DFT results

compound  symmetry  system  experiment  theory  result
ordered CdSn₀.₅Ge₀.₅P₂  I-4  -  -  OFR2  electron effective mass m* 0.07 mₑ
C7H10NO5P  P-1  at 2 GPa  -  HSE06+D3(BJ)  electron effective mass m* 2.17 mₑ
Heusler LiAg₂Sn  -  -  -  r2SCAN  mean Li Bader volume 3.7 Å³; mean Ag Bader volume 22.6 Å³; mean Sn Bader volume 23.6 Å³
La₄Ru₂Pd  Fdd2  -  -  r2SCAN  average volume per atom 26.5 A^3/atom
NbW₃(PO₄)₆  P1  -  -  r2SCAN+U  electron DOS effective mass 2.4 mₑ; N_C (300 K) 9.2e+19 per cm³; energy distance to the next-lowest conduction band with the same spin orientation 0.04 eV; E_CBM(opposite spin) − E_CBM 0.42 eV; hole effective mass m_h* 28 mₑ; valence-band density-of-states effective mass 10 mₑ
hexagonal yttria  P-3m1  +2.4% biaxial strain in the (0001) plane, other dimensions held  unstrained Y2O3 (Ia-3): band gap 5.6 eV (approximate value)  HSE06  calculated smallest direct gap 5.742 eV
Sr22Nb10O47  P1  -  -  r2SCAN  calculated smallest direct band-gap energy E_g,dir 3.21 eV
CaC₂O₄N₄H₆  P2₁/c  -  -  r2SCAN+rVV10  conduction-band effective mass along the [101] axis 0.96 mₑ; m_e* at 9° from [10−1] 1.1 mₑ; electron m* (∥ b) 1.9 mₑ
AgCuSc2Te4  R3m  temperature: 300  -  r2SCAN  κ_L along the highest-κ direction at 300 K (r2SCAN, BTE) 1.63 W/mK; mean κ_lat at 300 K with no phonon–isotope scattering (r2SCAN phonon BTE) 1.44 W/mK; τ_4ph⁻¹/τ_tot⁻¹ for heat-carrying modes (r2SCAN-BTE, T = 300 K) 18.5 %; phonon MFP at 50% of cumulative κ_L at 300 K from the Boltzmann transport equation with r2SCAN 35.9 nm; lattice contribution to the thermal conductivity along a at 300 K (Boltzmann transport, r2SCAN functional) 1.63 W/mK; r2SCAN lattice thermal conductivity κ_L in the b direction at 300 K from the phonon Boltzmann equation 1.63 W/mK
RhIrS₃  R-3  temperature: 300  -  r2SCAN+rVV10  κ_L along the highest-κ direction at 300 K (r2SCAN, BTE) 24.67 W/mK; mean κ_lat at 300 K with no phonon–isotope scattering (r2SCAN phonon BTE) 24.76 W/mK; τ_4ph⁻¹/τ_tot⁻¹ for heat-carrying modes (r2SCAN-BTE, T = 300 K) 2.1 %; phonon MFP at 50% of cumulative κ_L at 300 K from the Boltzmann transport equation with r2SCAN 156.4 nm; lattice contribution to the thermal conductivity along a at 300 K (Boltzmann transport, r2SCAN functional) 24.34 W/mK; r2SCAN lattice thermal conductivity κ_L in the b direction at 300 K from the phonon Boltzmann equation 24.34 W/mK
Cs₂Cu₃SnF₁₂  R-3m  -  -  r2SCAN  elastic constant C11 78.5 GPa; elastic constant C12 30.0 GPa; elastic constant C13 22.1 GPa; elastic constant C33 56.0 GPa; elastic constant C44 14.8 GPa; elastic constant C14 -1.4 GPa
silicon  -  H–Ga defect pair (Hᵢ–Ga_{Si})  -  HSE06  binding energy E_b for E_F at the VBM (isolated defects minus complex) 1.00 eV; binding energy E_b for E_F at midgap (isolated defects minus complex) 1.00 eV; binding energy E_b for E_F at the CBM (isolated defects minus complex) 0.30 eV; binding energy E_b for neutral defects (isolated defects minus complex) 1.95 eV
LaMg₄Ga₂  Cmmm  -  -  r2SCAN  mean La Bader volume 25.5 Å³; mean Mg Bader volume 13.8 Å³; mean Ga Bader volume 39.1 Å³
BaAg₂Ga  R-3m  -  -  LDA  heat of formation -0.26 eV atom⁻¹
BaLaBi₂S₆  P2₁/c  (011) face, S termination above S  -  r2SCAN+rVV10  perpendicular relaxation of the outermost sulfur atoms away from the slab's central plane -0.14 Å
thiodithiazyl dichloride  P2₁  -  -  r2SCAN+rVV10 shifted to the HSE06 gap  refractive index at 589 nm in a direction 39° from the a axis 2.44; refractive index for 589 nm light polarised parallel to the b-axis 2.51; refractive index at 25° from [001] at a wavelength of 589 nm 2.86
VCrFe₆  Pm-3  -  -  r2SCAN  PDOS(E_F) of vanadium 3d orbitals per eV per atom of V 0.86; PDOS(E_F) of chromium 3d orbitals per eV per atom of Cr 0.94; PDOS(E_F) of iron 3d orbitals per eV per atom of Fe 0.30
Ag₃IrCl₆F₂  C2/m  -  -  r2SCAN  PDOS(E_F) of silver 4d orbitals per eV per atom of Ag 0.57; PDOS(E_F) of iridium 5d orbitals per eV per atom of Ir 1.76; PDOS(E_F) of chlorine 3p orbitals per eV per atom of Cl 0.34; PDOS(E_F) of fluorine 2p orbitals per eV per atom of F 0.31
RbNa2PuI6  R3  -  -  r2SCAN+rVV10  saturation magnetisation μ_0M_s 0.14 T
AlV2Se4  Fd-3m  -  -  r2SCAN  principal component of the electric field gradient at the aluminum site 0.03 ×10²¹ V/m²; principal component of the electric field gradient at the vanadium site -1.02 ×10²¹ V/m²; (V_xx − V_yy)/V_zz at the V site 0.25; magnitude of the V quadrupole coupling constant 1.29 MHz; highest nuclear quadrupole resonance frequency of vanadium 0.274 MHz; principal component of the electric field gradient at the selenium site 13.2 ×10²¹ V/m²
Mg₅Sn₂  Ibam  -  -  r2SCAN  average volume per atom 23.1 A^3/atom
Sr₃V₁.₅Mn₀.₅O₇  I4/mmm  random solid solution  -  r2SCAN+U  average magnitude of the local V spin moment (atomic spheres) 0.56 μB; average magnitude of the local Mn spin moment (atomic spheres) 3.02 μB
cerium(III) oxyfluoride  P6₃/mmc  -  -  r2SCAN  average volume per atom 13.6 A^3/atom
Sr₂Pt₄Ga₃As  C222  Co dopant on a Pt site (Co_{Pt}) (site 1 of 3), 1 in 12  -  PBEsol  spin polarization near E_F -0.26 %; net μ_spin per cell 0.849 μB; largest atomic spin magnetic moment 0.843 μB